Simulation summary

Q: What does r2SCAN+U give for AgFe₂V₃O₁₂ (P1̄)?
A: The mass per unit volume is 3.86 g/cm3 and the E_compound − E_competing phases is 61 meV atom⁻¹.

Q: What does PBEsol give for ErPdSn (P-62m)?
A: The mass per unit volume is 10.30 g/cm3, the avg. NN distance rNN is 2.851 Å, the unit cell dimension a is 7.534 Å, the lattice parameter c is 3.860 Å and the ⟨d⟩ from the Er site to its 11 NNs is 3.143 Å.
As measured, ErPdSn (P-62m) has a = 7.43, c = 3.94 Å (Fe2P type).

Task: estimate the r²SCAN result for KInSb4 (Fdd2).
Answer: mass per unit volume 5.11 g/cm3, E_compound − E_competing phases 77 meV atom⁻¹ and cohesive energy 2.48 eV per atom

Q: What does r2SCAN+rVV10 give for layered LiNbO₂?
A: The mass per unit volume is 5.80 g/cm3, the E_compound − E_competing phases is -124 meV atom⁻¹ and the cohesive energy is 6.16 eV per atom.

Q: What does r2SCAN+rVV10 give for amorphous Sb23Si15Se54S8 (remark: a learned potential made the glass)?
A: The mass density ρm is 4.165 g/cm3, the Young's modulus is 14.583 GPa, the mean coordination number ⟨r⟩ is 2.567, the mean bond distance is 2.454 Å and the energy of formation from the elements is -0.310 eV per atom.

Q: What does r²SCAN give for ZnCoRhO₄ (Imma)?
A: The mass per unit volume is 6.78 g/cm3, the E_compound − E_competing phases is 11 meV atom⁻¹ and the cohesive energy is 4.60 eV per atom.

Task: estimate the r²SCAN result for Cs₂BaI₄ (C2).
Answer: mass per unit volume 4.31 g/cm3, E_compound − E_competing phases 20 meV atom⁻¹ and cohesive energy 3.11 eV per atom
Experiment gives Cs2BaI4 (phase not stated) a density of 4.5 g/cm³ (Eu-doped).

Q: What does r2SCAN+rVV10 give for CaGa₂Se₂S₂ (R3̄m)?
A: The mass per unit volume is 3.92 g/cm3 and the cohesive energy is 4.04 eV per atom.

Task: estimate the r²SCAN result for Eu₂Mo₃O₁₂ (C2/c).
Answer: mass per unit volume 5.50 g/cm3, E_compound − E_competing phases -22 meV atom⁻¹ and cohesive energy 5.77 eV per atom

Task: estimate the r²SCAN result for HfInGa₂ (I4/mmm).
Answer: mass per unit volume 9.59 g/cm3, E_compound − E_competing phases 169 meV atom⁻¹, cohesive energy 3.82 eV per atom and density of states at the Fermi energy 0.31 per eV per atom

Q: What does r²SCAN give for Zn₂AlSbS₂ (Cmc2₁)?
A: The mass per unit volume is 4.23 g/cm3, the E_compound − E_competing phases is 37 meV atom⁻¹ and the cohesive energy is 3.21 eV per atom.

Q: What does r²SCAN give for zircon-type ScVO₄?
A: The mass per unit volume is 3.78 g/cm3, the E_compound − E_competing phases is -55 meV atom⁻¹ and the cohesive energy is 6.46 eV per atom.
In experiments on it, the density is 3600 kg/m³.

Task: estimate the r2SCAN+rVV10 result for Ge₂₂Sb₃₉Se₃₉ glass (remark: a learned potential made the glass).
Answer: dens. 5.29 g/cm3

Task: estimate the r2SCAN+rVV10 result for amorphous Al63Mg21Zr16 oxide (remark: a learned potential made the glass).
Answer: dens. 3.69 g/cm3

Q: What does r2SCAN+rVV10 give for SrBe(PO₄)F (P2₁/c)?
A: The mass per unit volume is 3.67 g/cm3, the E_compound − E_competing phases is -2 meV atom⁻¹ and the cohesive energy is 5.90 eV per atom.

Q: What does r²SCAN give for Ta₅W₄Cr (P4/mmm)?
A: The mass per unit volume is 17.1 g/cm3.

Task: estimate the r2SCAN+rVV10 result for As₂TeSeS (P2₁/c).
Answer: mass per unit volume 4.77 g/cm3, E_compound − E_competing phases 11 meV atom⁻¹ and cohesive energy 2.97 eV per atom

Task: estimate the r2SCAN+rVV10 result for Sb₁₅Se₈₅ glass (remark: a learned potential made the glass).
Answer: dens. 4.58 g/cm3

Q: What does r²SCAN give for non-crystalline Fe₄₈Y₁₉Co₁₇Ga₁₆ (remark: a learned potential made the glass)?
A: The dens. is 6.81 g/cm3.

Q: What does r²SCAN give for NaNb₃N₄ (P3̄m1)?
A: The mass per unit volume is 6.61 g/cm3, the E_compound − E_competing phases is 118 meV atom⁻¹, the cohesive energy is 5.98 eV per atom and the density of states at the Fermi energy is 0.03 per eV per atom.

Task: estimate the PBEsol result for CoNi₃Se₂S₂ (P4̄2m) (2:2 superlattice).
Answer: mass per unit volume 5.682 g/cm3, avg. NN distance rNN 2.223 Å, unit cell dimension a 5.100 Å, lattice parameter c 10.27 Å, mean Se–neighbor distance (4 nearest neighbors) 2.290 Å and mean S–neighbor distance (4 nearest neighbors) 2.184 Å

Q: What does r2SCAN+D4 give for Li₂Se₂ (R3̄m)?
A: The mass per unit volume is 3.13 g/cm3.

Task: estimate the r²SCAN result for ScNbRu4 (F-43m).
Answer: mass per unit volume 9.537 g/cm3, avg. NN distance rNN 2.698 Å, unit cell dimension a 7.228 Å and ⟨d⟩ from the Ru site to its 6 NNs 2.555 Å

Task: estimate the r2SCAN+U result for PdCrSbO₆ (P4₂nm).
Answer: mass per unit volume 6.47 g/cm3 and E_compound − E_competing phases 7 meV atom⁻¹